With r2SCAN+rVV10, we obtain for Fm-3m Pt(110) on I-42d MgGeP2(110) a shortest interatomic distance across the interface of 2.24 angstrom and a potential step due to the interface dipole of 0.850 eV.

Calculations on the cubic TaN (100)/orthorhombic Si2N2O (010) interface with r2SCAN+rVV10 yield a shortest interatomic distance across the interface of 1.75 angstrom and a potential step due to the interface dipole of -2.43 eV.

With r2SCAN+rVV10, we obtain for the SiO2 (001) [P4_12_12]/rhombohedral NaInS2 (10-14) interface a shortest interatomic distance across the interface of 2.10 angstrom.

Calculations on I4/mmm In(001) on I-4 ZnIn2Se4(100) with r2SCAN+rVV10 yield a shortest interatomic distance across the interface of 2.79 angstrom and a potential step due to the interface dipole of -1.18 eV.

Calculations on the tetragonal TiAlN2 (001) [rock salt (100)]/cubic Ca4Al6O13 (100) interface with r2SCAN+rVV10 yield a shortest interatomic distance across the interface of 1.83 angstrom and a potential step due to the interface dipole of 1.26 eV.

Calculations on the TiSi2 (010) [Cmcm]/trigonal Ge2Sb2Te5 (0001) interface with r2SCAN+rVV10 yield a shortest interatomic distance across the interface of 2.70 angstrom and a potential step due to the interface dipole of -0.556 eV.

With r2SCAN+rVV10, we obtain for the TiSi2 (021) [Cmcm]/monoclinic HfS3 (001) interface a shortest interatomic distance across the interface of 2.23 angstrom and a potential step due to the interface dipole of 0.28 eV.

Calculations on the monoclinic ZrTe3 (001)/orthorhombic Sb2Se3 (100) interface with r2SCAN+rVV10 yield a shortest interatomic distance across the interface of 3.73 angstrom and a potential step due to the interface dipole of -0.02 eV.

With r2SCAN+rVV10, we obtain for Pm-3m SmRh(110) on Pnma MoO3(100) a shortest interatomic distance across the interface of 2.04 angstrom and a potential step due to the interface dipole of -3.04 eV.

Calculations on the cubic LaTe (100)/hexagonal InGaO3 (10-12) interface with r2SCAN+rVV10 yield a shortest interatomic distance across the interface of 2.22 angstrom and a potential step due to the interface dipole of -2.64 eV.

With r2SCAN+rVV10, we obtain for the tetragonal CuAl2 (101)/cubic Ca3SnO (100) interface a shortest interatomic distance across the interface of 1.81 angstrom and a potential step due to the interface dipole of 2.67 eV.

With r2SCAN+rVV10, we obtain for the W (110) [Im-3m]/tetragonal HfSiO4 (101) interface a shortest interatomic distance across the interface of 2.22 angstrom and a potential step due to the interface dipole of 1.98 eV.

With r2SCAN+rVV10, we obtain for the SiO2 (101) [I-42d]/rhombohedral TeO3 (10-11) interface a shortest interatomic distance across the interface of 1.61 angstrom.

With r2SCAN+rVV10, we obtain for P6/mmm NdGa2(10-12) on Fm-3m SrSe(100) a shortest interatomic distance across the interface of 2.67 angstrom and a potential step due to the interface dipole of 1.15 eV.

With r2SCAN+rVV10, we obtain for the tetragonal CoPt (101)/cubic BaSe (100) interface a shortest interatomic distance across the interface of 2.66 angstrom and a potential step due to the interface dipole of 2.28 eV.

Calculations on the SiO2 (100) [I-42d]/tetragonal CdAs2 (110) interface with r2SCAN+rVV10 yield a shortest interatomic distance across the interface of 1.79 angstrom.

Calculations on the cubic Pt (100)/cubic La2Sn2O7 (100) interface with r2SCAN+rVV10 yield a shortest interatomic distance across the interface of 1.94 angstrom.

With r2SCAN+rVV10, we obtain for R-3c Ti2O3(0001) on P63/mmc MoSe2(0001) a shortest interatomic distance across the interface of 2.51 angstrom.

With r2SCAN+rVV10, we obtain for the hexagonal LaCu2 (10-10)/tetragonal Bi2O2Te (101) interface a shortest interatomic distance across the interface of 2.24 angstrom.

Calculations on P63/mmc Zr(0001) on P63/mmc Al5C3N(0001) with r2SCAN+rVV10 yield a shortest interatomic distance across the interface of 2.45 angstrom and a potential step due to the interface dipole of 0.846 eV.

Calculations on the cubic LaBi (100)/monoclinic NdPO4 (001) interface with r2SCAN+rVV10 yield a shortest interatomic distance across the interface of 2.51 angstrom and a potential step due to the interface dipole of 0.05 eV.

Calculations on the cubic InAs (100)/cubic Si (100) interface with r2SCAN+rVV10 yield a shortest interatomic distance across the interface of 2.33 angstrom and a potential step due to the interface dipole of 0.65 eV.

Calculations on the cubic Nb (110)/rhombohedral B6P (01-12) interface with r2SCAN+rVV10 yield a shortest interatomic distance across the interface of 2.27 angstrom and a potential step due to the interface dipole of 0.260 eV.

Calculations on the cubic TiRu (110)/tetragonal ZrO2 (100) interface with r2SCAN+rVV10 yield a shortest interatomic distance across the interface of 2.05 angstrom and a potential step due to the interface dipole of 1.89 eV.

With r2SCAN+rVV10, we obtain for the tetragonal NbAs (001)/cubic CdO (100) interface a shortest interatomic distance across the interface of 2.13 angstrom and a potential step due to the interface dipole of 0.728 eV.

With r2SCAN+rVV10, we obtain for Pm-3m RuAl(100) on Fm-3m MgO(100) a shortest interatomic distance across the interface of 2.22 angstrom and a potential step due to the interface dipole of 1.43 eV.